crystal, space group, system, functional, remark, result
OsNb15N16, Fmm2, dilute Os solute, r2SCAN, -, impurity solution enthalpy 4.04 eV; dopant solution energy at the solubility limit 4.04 eV; impurity relaxation volume Ω_rel 0.4 Å^3
amorphous In66Al20Zn14 oxide, -, -, r2SCAN, a learned potential made the glass, static dielectric constant 14.727